DFT results

Within r2SCAN+U, B2 Ce1 Cl1 O4(001) surface (P-1) (outermost layer Cl, subsurface Ce, from the bulk band edges) is found to have a surface electron affinity χ of 4.39 eV. Within r2SCAN, Cu1 In1 S4 Si1 (I-4) is found to have an energy separation ΔE to the next valence band of 0.00 eV. In3CrO6 (Ia-3) (double counting: following, bands: r2scan, kelvin: 600, wavelength: 633) was studied in r2SCAN+DMFT at 600 K with no U on the anions, where its reflectance at a wavelength of 633 nm from dynamical mean-field theory equals 16 %, its optical absorption coefficient α at λ = 633 nm (DMFT) equals 0.4 per μm, its photon energy at which an insulator's DMFT absorption coefficient reaches 5 μm⁻¹ equals 2.9 eV and its α_sol (200 nm insulator film, DMFT) equals 15 %. Within r2SCAN with HSE06 band edges, V_Mg in Ga1 Mg2 N4 P1 (Pmn21) (in the growth that favours it most) is found to have a formation energy E_f of the defect with charge +4 for a Fermi level at the top of the valence band of 4.30 eV, a formation energy E_f of the defect with charge +3 for a Fermi level at the top of the valence band of 4.66 eV, a formation energy E_f of the defect with charge +2 for a Fermi level at the top of the valence band of 5.01 eV, a formation energy E_f of the defect with charge -1 for a Fermi level at the top of the valence band of 6.01 eV and a formation energy E_f of the defect with charge -2 for a Fermi level at the top of the valence band of 7.92 eV. Within r2SCAN+U, F6 Fr3 Mn1 (I4/mmm) is found to have a Mn 3d orbital occupancy per atom of 4.8, an occupied Mn 3d band center relative to the valence band maximum of -3.85 eV, a F 2p orbital occupancy per atom of 5.7 and an occupied F 2p band center relative to the valence band maximum of -3.63 eV. a film of La2Si2O7(011) on LaNbO4(010) was studied in r2SCAN+rVV10, where its separation work equals 1.14 J m-2, its smallest cross-interface atomic separation equals 2.32 Å and its interfacial dipole energy equals -2.25 eV. Br8 Fe2 Na1 Rb1 (C2/m) was studied in r2SCAN+U+rVV10, where its E above hull equals 34 meV per atom and its density equals 3.47 g/cc. Within r2SCAN, Li4Hg4In3 (P2/m) is found to have a Hg 5d orbital occupancy per atom of 9.9, a centre of gravity of the occupied Hg 5d states with respect to the Fermi energy of -7.78 eV, an In 5s orbital occupancy per atom of 1.5, a centre of gravity of the occupied In 5s states with respect to the Fermi energy of -5.20 eV, an In 5p orbital occupancy per atom of 2.6 and a centre of gravity of the occupied In 5p states with respect to the Fermi energy of -2.71 eV. Ge2 Mo1 N4 (P21/m) was studied in r2SCAN, where its magnetic moment equals 0.00 μ_B/atom. Within r2SCAN, Ag4 Al9 Sr1 (I4/mcm) is found to have a plasma frequency ω_p of 4.39 eV, a √⟨v_F²⟩ of 6.25 ×10⁵ m/s, a figure of merit ρ_0λ of 17.4 ×10⁻¹⁶ Ω m², an ω_p,min of 3.94 eV, a largest intraband plasma frequency of 5.17 eV and a product of bulk resistivity and mean free path (ρ_0λ) along the optimal axis of 14.0 ×10⁻¹⁶ Ω m². Within r2SCAN, an OsB2/diamond(001) Schottky junction is found to have an interfacial energy γ of 4.22 J m-2. Ba5 Si4 (C2/m) was studied in r2SCAN, where its 400–700 nm absorption cross section per volume of a sphere in water in the small-particle limit equals 15 μm²/μm³ and its 700–1350 nm absorption cross section per volume of a sphere in water in the small-particle limit equals 5.2 μm²/μm³. Within r2SCAN, Sr2Ge3Si (Fmmm) is found to have a Ge 4s orbital occupancy per atom of 1.5, a centre of gravity of the occupied Ge 4s states with respect to the Fermi energy of -8.47 eV, a Ge 4p orbital occupancy per atom of 3.2, a centre of gravity of the occupied Ge 4p states with respect to the Fermi energy of -2.92 eV, a Si 3p orbital occupancy per atom of 3.1 and a centre of gravity of the occupied Si 3p states with respect to the Fermi energy of -3.46 eV. Within PBEsol, Al1 As2 Ga2 P1 (P3m1) (remark: doubtful) is found to have a relative permittivity ε_r (electronic contribution, averaged over directions) of 11.67, a mean κ_lat (T = 300 K) of 30.96 W m-1 K-1, an in-plane (⊥ c) lattice thermal conductivity at 300 K of 33.79 W m-1 K-1, a lattice thermal conductivity parallel to c (300 K) of 25.30 W m-1 K-1, an average lattice thermal conductivity of the isotopically pure crystal at 300 K of 31.40 W m-1 K-1 and a zero-frequency electronic refractive index (directional average) of 3.416. Cs1 La3 Te4 (P63/mmc) was studied in r2SCAN+rVV10, from the optical spectrum, where its intraband plasma energy ħω_p equals 2.50 eV. Within r2SCAN, Ba2Pd5Au12 (R-3m) is found to have a 400–700 nm absorption cross section per volume of a sphere in water in the small-particle limit of 18 μm²/μm³ and a 700–1350 nm absorption cross section per volume of a sphere in water in the small-particle limit of 6.5 μm²/μm³. C28H28Br2N2O12 (P-1) was studied in r2SCAN+rVV10, where its electron effective mass m* equals 22.00 m₀. Cu1 Rh2 Sb1 (I4/mmm) was studied in r2SCAN, where its cell volume per atom equals 14.6 Å³/atom. Within r2SCAN with spin–orbit coupling, holes in CaSn4Te5 (Immm) (remark: The undoped crystal's own electrons and holes change the coefficient by 10 μV/K or more up to 10¹⁸ per cm³ at 600 K and up to 10¹⁹ at 900 K, and the second set's often at heavier doping and lower temperature too. Those values hang on the gap, and on giving electrons and holes the same relaxation time. r2SCAN usually makes a gap too narrow. HSE06 gives these bands a gap of 0.40 eV) is found to have a thermopower at 300 K for a doping level of 1e+18 cm⁻³ of 229 uV/K, a thermopower at 300 K for a doping level of 1e+19 cm⁻³ of 94 uV/K, a thermopower at 300 K for a doping level of 1e+20 cm⁻³ of 84 uV/K and a thermopower at 300 K for a doping level of 1e+21 cm⁻³ of 26 uV/K. Within r2SCAN, manganese(II) dicyanamide (MnC4N6) (P42/mnm) is found to have a percent change in lattice parameter a per 1% change in volume of 0.58 and a % change in c per 1% change in cell volume of -0.15. Ge2 La1 Pt1 (Immm) was studied in r2SCAN, where its mean net atomic charge of La from Bader analysis equals 1.56 e, its mean net atomic charge of Pt from Bader analysis equals -1.21 e and its mean net atomic charge of Ge from Bader analysis equals -0.18 e. tetragonal CsAuCl3 perovskite was studied in r2SCAN+rVV10 (remark: without LO-TO splitting), where its highest-frequency Γ mode without LO–TO splitting equals 330 cm-1. Ac1 Ca1 Pt4 (F-43m) was studied in r2SCAN, where its rigidity modulus equals 55 GPa and its elastic modulus equals 146 GPa. Mn3 Ni1 (Pm-3m) was studied in optB86b-vdW (remark: doubtful), where its lowest optical phonon frequency at Γ (imaginary shown as negative) equals 17.21 cm-1. Ca4Te2SeS (P2/m) (at 600 K) was studied in r2SCAN+rVV10, where its κ_L,a equals 2.8 W m-1 K-1, its lattice thermal conductivity along [010] equals 3.0 W m-1 K-1 and its lattice thermal conductivity along the c axis equals 2.9 W m-1 K-1. Within r2SCAN shifted to the HSE06 gap with spin–orbit coupling, tetragonal bismuthyl iodide is found to have a RI at 589 nm (polarization ⊥ c) of 3.35 and a RI at 589 nm (along c) of 2.88. Within PBEsol, As5 Ga4 In2 P1 (P3m1) (remark: without LO-TO splitting) is found to have a highest-frequency Γ mode without LO–TO splitting of 352 cm-1. Mn1 Rb1 S3 Ti1 (P-1) was studied in r2SCAN, where its E_f equals -1.43 eV per atom. Y6FeGe2 (P-62m) was studied in r2SCAN, where its average Bader volume of Y equals 19.5 Å^3, its average Bader volume of Fe equals 38.6 Å^3 and its average Bader volume of Ge equals 37.5 Å^3. Within r2SCAN, Al1 Fe1 Zr1 (Cmcm) is found to have an E_f of -0.40 eV per atom. Within r2SCAN with spin–orbit coupling, F6 Ga1 In3 (Fmmm) is found to have a VB spin splitting of 0.00 meV, a VB spin-splitting coefficient α of 0.00 eV Å, a conduction-electron spin splitting of 0.00 meV and a k-linear conduction-band spin-splitting coefficient of 0.00 eV Å. Within PET-OMat-S (machine-learned potential), Mg1 Pt2 Ti2 (Immm) is found to have a VRH shear modulus G of 41.04 GPa, a VRH Young's modulus of 112.3 GPa, a Poisson's ratio from the Hill-averaged bulk and shear moduli of 0.369, a longitudinal wave speed c_L in a polycrystal of 4.456 km/s, a transverse sound velocity v_t of the polycrystalline aggregate of 2.032 km/s and a θ_D from elastic constants of 264.9 K.